Simulation summary

hexagonal Sn$_2$Se (P6$_3$/mmc)
functional: r²SCAN
unit cell volume: 159.2 Å³
number of atoms in the cell: 6
volume per atom: 26.54 Å³

monoclinic ZrBiBaCs$_3$Te$_3$ (P2$_1$/c)
functional: r²SCAN
unit cell volume: 1868 Å³
number of atoms in the cell: 36

monoclinic SnCdCl$_4$ (C2/m)
functional: rev-vdW-DF2
unit cell volume: 325.2 Å³
number of formula units Z: 2

orthorhombic NiCoSi$_2$ (Pmm2)
functional: PET-OMat-S (machine-learned potential)
unit cell volume (Z = 1): 45.67 Å³

La2O2(SO4) (C2/c)
functional: r2SCAN+rVV10
unit cell volume: 489.2 Å³
number of formula units Z: 4

monoclinic Pt$_3$CoFe$_2$ (P2/m)
functional: LDA
unit cell volume (6 atoms): 77.38 Å³

orthorhombic Rh$_5$Zr$_2$Sb (Pbam)
functional: r²SCAN
unit cell volume: 256.3 Å³
number of atoms in the cell: 16

tetragonal InYP$_2$O$_8$ (I$\bar{4}$m2)
functional: PBEsol
unit cell volume (24 atoms): 276.0 Å³

1T'-TaTe2 (C2/m)
functional: PBE+D3(BJ)
unit cell volume: 453.9 Å³
number of atoms in the cell: 18
volume per atom: 25.22 Å³

rhombohedral Si$_3$C (R3m)
functional: Tersoff (force field)
unit cell volume (hexagonal axes, 12 atoms): 173.1 Å³

orthorhombic In$_5$PdY$_2$Dy (Amm2)
functional: MACE-MPA-0 (machine-learned potential)
unit cell volume (18 atoms): 442.2 Å³

niobium iron antimonide half-Heusler
functional: r²SCAN
unit cell volume (Z = 4): 208.0 Å³